DFT results

orthorhombic GeOS (space group No. 24) by r²SCAN → unit-cell volume 242.3 Å³, number of formula units Z 4
monoclinic BeCd$_3$Te$_4$ (space group No. 8) by r²SCAN → conventional cell volume (Z = 2) 509.3 Å³, volume per atom 31.83 Å³
cubic RuGe (space group No. 221) by r²SCAN → conventional cell volume 27.31 Å³, number of atoms in the cell 2
Mg2AgBiO4 (space group Pmc21) by MACE-MPA-0 (machine-learned potential) → unit cell volume 224.8 Å³, number of atoms in the cell 16